| formula | symmetry | theory | volume of the conventional unit cell (Z = 2) [Å³] |
|---|---|---|---|
| ScAgZn4 | P63mc | r2SCAN | 189.1 |